First-principles data

According to MACE-MPA-0 (machine-learned potential), BiTl2FeO6 (R3) (remark: not the ground state) has a compression modulus of 112 GPa.
At the r2SCANh+SOC level, CdZn₄Se₄Te (R3m, no. 160) (at a pressure of 0.5 GPa) shows a calculated smallest direct gap of 0.485 eV.
At the r2SCAN+rVV10 level, TlMgF₃ (thallium magnesium trifluoride) (Pm3̄m, no. 221) shows a cell volume per atom of 13.4 Å^3/atom.
At the r2SCAN meta-GGA level, Na₂Li₂IrO₄ (C2/m, no. 12) shows a Nv at 300 K of 3.3e+20 per cm³, an energy offset ΔE to the next same-spin valence band of 0.55 eV and an energy separation between the spin-up and spin-down valence-band maxima of 0.22 eV.
At the r2SCAN+U level, CsBaMnO₄ (Pnma, no. 62) shows a closest Mn–O contact distance of 1.69 angstrom, a closest Ba–O contact distance of 2.71 angstrom and a closest Cs–O contact distance of 2.99 angstrom.
According to r2SCANh, MgCdO₂ (Pna2₁, no. 33) has a calculated smallest direct band-gap energy Eg,dir of 2.70 eV, a density of 5.10 g/cm^3 and an energy above the convex hull of competing phases of 94 meV atom⁻¹.
At the r2SCAN meta-GGA level, Sr₄Zr₃O₁₀ (I4/mmm, no. 139) shows a heat of formation of -3.48 eV per atom.
At the r2SCAN meta-GGA level, K2TiO2S (C2/c) shows an absolute value of the nuclear quadrupole coupling constant of titanium of 38.2 MHz, a max. NQR freq. (Ti) of 8.04 MHz, an electric field gradient Vzz at O of 1.13 ×10²¹ V/m², an O-site field-gradient asymmetry parameter of 0.35, an absolute value of the nuclear quadrupole coupling constant of oxygen of 0.702 MHz and a max. NQR freq. (O) of 0.206 MHz.